CoCu3In6 (space group P3m1, trigonal), (11-20) surface plane, 4.5 Å thick
functional: HSE
remark: doubtful
density of states within about 0.2 eV of the Fermi energy: 0.373 states/eV per atom

NaTlO (space group Pmmn, orthorhombic)
functional: r2SCAN+rVV10 shifted to the HSE06 gap
calculated absorption onset relative to the band gap: 0.92 eV
threshold energy for direct absorption of 10 per micrometer: 2.06 eV
absorption coefficient at 589 nm from direct transitions: 12 per μm
ideal PCE at 0.5 μm absorber thickness (direct transitions only): 10.4 %

Mg5Pd3 (space group P-62m, hexagonal)
functional: r²SCAN
g(E_F): 0.34 per eV per atom

CsLuZnSe3 (space group Cmcm, orthorhombic)
functional: r2SCAN+rVV10
average electron effective mass: 0.53 m0